{"compound": "Th", "space_group": "Fm-3m, no. 225", "method": "r2SCAN", "conventional cell volume [Å³]": 128.0, "number of atoms in the cell": 4}
{"compound": "Ta3 W1 Zr2", "space_group": "R-3m, no. 166", "method": "r2SCAN", "conventional cell volume (hexagonal axes, 18 atoms) [Å³]": 355.7}